Computed values

compound  space group  functional  result
CdF2  P42/mnm  HSE06 hybrid DFT  unit cell volume 93.00 Å³; number of formula units Z 2; volume per atom 15.50 Å³
MoGeSi  C2/m  SevenNet-l3i5 (machine-learned potential)  cell volume (12 atoms) 174.6 Å³